Simulation summary

Formula & Symmetry & Functional & Remark & Total magnetic moment per formula unit [μB] \\
\hline
tetragonal CrIrPtBe & No. 99 & DFT (PBEsol) & - & 0.00 \\
triclinic LiHf27Zr26N54 & No. 2 & r2SCAN meta-GGA & - & 0.00 \\
orthorhombic AgZn2GaS4 & No. 31 & HSEsol & - & 0.00 \\
rhombohedral Co3Ni2 & No. 166 & DFT-LDA & - & 5.90 \\
LaSiH & Cmcm & HSE06 hybrid DFT & - & 0.00 \\
UZrSi & P4/nmm & r2SCAN meta-GGA & - & 0.8 \\
rhombohedral ScWC2 & No. 166 & r2SCAN meta-GGA & - & 0.00 \\
orthorhombic Sc5Ag2 & No. 72 & r2SCAN meta-GGA & - & 0.89 \\
LiFeZr2O6 & R3 & HSE06 hybrid DFT & another spin order may be lower & 5.0 \\
trigonal Gd2Pd3PtSn2 & No. 156 & r2SCAN meta-GGA & - & 14.43 \\
Tl2MnSnTe4 & I-42m & GAM & - & 0.00 \\
cubic Ho3Ni6Si2 & No. 229 & r2SCAN meta-GGA & 4f moments left out & 0.00 \\
ZrNbGaC & P-3m1 & DFT (PBE) & - & 0.00 \\
Ru3Ir2ZnSi4 & R-3m & r2SCAN meta-GGA & - & 0.00 \\
orthorhombic RaBiO2I & No. 63 & r2SCAN+rVV10 & - & 0.00 \\
tetragonal Ag2CoSnS4 & No. 121 & DFT (PBEsol) & - & 0.00 \\